DFT results

RbDy(SO4)2 (Pnna) | r2SCAN meta-GGA | S_vib(50 K): 25 J/(mol K) | S_vib(100 K): 77 J/(mol K) | S_vib(200 K): 166 J/(mol K) | S_vib(298 K): 238 J/(mol K) | S_vib(600 K): 398 J/(mol K) | S_vib(1000 K): 538 J/(mol K)
ScIrO4 (P21/c) | r2SCAN meta-GGA | S_vib(50 K): 4.8 J/(mol K) | S_vib(100 K): 21.6 J/(mol K) | S_vib(200 K): 64.2 J/(mol K) | S_vib(298 K): 103.8 J/(mol K) | S_vib(600 K): 192.0 J/(mol K) | S_vib(1000 K): 264.6 J/(mol K)
ZnGeF6 (P-31c) | r2SCAN meta-GGA | S_vib(50 K): 11.2 J/(mol K) | S_vib(100 K): 42.4 J/(mol K) | S_vib(200 K): 112.8 J/(mol K) | S_vib(298 K): 171.2 J/(mol K) | S_vib(600 K): 294.4 J/(mol K) | S_vib(1000 K): 392.8 J/(mol K)
Y2Ag2Se3S (Cm) | r2SCAN meta-GGA | S_vib(50 K): 52.8 J/(mol K) | S_vib(100 K): 133.6 J/(mol K) | S_vib(200 K): 249.6 J/(mol K) | S_vib(298 K): 324.8 J/(mol K) | S_vib(600 K): 461.6 J/(mol K) | S_vib(1000 K): 562.4 J/(mol K)
Cu2ScO4 (I41/a) | r2SCAN meta-GGA | S_vib(50 K): 4.2 J/(mol K) | S_vib(100 K): 23.1 J/(mol K) | S_vib(200 K): 73.5 J/(mol K) | S_vib(298 K): 121.1 J/(mol K) | S_vib(600 K): 225.4 J/(mol K) | S_vib(1000 K): 310.1 J/(mol K)
EuH2 (Pnma) | r2SCAN meta-GGA | S_vib(50 K): 8.4 J/(mol K) | S_vib(100 K): 21.3 J/(mol K) | S_vib(200 K): 38.7 J/(mol K) | S_vib(298 K): 52.5 J/(mol K) | S_vib(600 K): 88.5 J/(mol K) | S_vib(1000 K): 122.1 J/(mol K)
RbV5S8 (Cm) | r2SCAN meta-GGA | S_vib(50 K): 25 J/(mol K) | S_vib(100 K): 98 J/(mol K) | S_vib(200 K): 252 J/(mol K) | S_vib(298 K): 370 J/(mol K) | S_vib(600 K): 598 J/(mol K) | S_vib(1000 K): 774 J/(mol K)
cubic antiperovskite MgNi3C | r2SCAN meta-GGA | S_vib(50 K): 14.5 J/(mol K) | S_vib(100 K): 45.5 J/(mol K) | S_vib(200 K): 99.0 J/(mol K) | S_vib(298 K): 138.0 J/(mol K) | S_vib(600 K): 217.5 J/(mol K) | S_vib(1000 K): 279.0 J/(mol K)
C4H4O4N2 (P21/c) | r2SCAN+rVV10 | S_vib(50 K): 29 J/(mol K) | S_vib(100 K): 73 J/(mol K) | S_vib(200 K): 140 J/(mol K) | S_vib(298 K): 193 J/(mol K) | S_vib(600 K): 329 J/(mol K) | S_vib(1000 K): 462 J/(mol K)
Sr3Ge2P4 (P21/c) | r2SCAN+rVV10 | S_vib(50 K): 27.9 J/(mol K) | S_vib(100 K): 92.7 J/(mol K) | S_vib(200 K): 205.2 J/(mol K) | S_vib(298 K): 284.4 J/(mol K) | S_vib(600 K): 434.7 J/(mol K) | S_vib(1000 K): 548.1 J/(mol K)
BeSnAsP (Cc) | r2SCAN meta-GGA | S_vib(50 K): 9.6 J/(mol K) | S_vib(100 K): 30.8 J/(mol K) | S_vib(200 K): 71.2 J/(mol K) | S_vib(298 K): 102.4 J/(mol K) | S_vib(600 K): 166.0 J/(mol K) | S_vib(1000 K): 215.2 J/(mol K)
SrSbAsO6 (P312) | r2SCAN meta-GGA | S_vib(50 K): 11.7 J/(mol K) | S_vib(100 K): 40.5 J/(mol K) | S_vib(200 K): 103.5 J/(mol K) | S_vib(298 K): 161.1 J/(mol K) | S_vib(600 K): 291.6 J/(mol K) | S_vib(1000 K): 399.6 J/(mol K)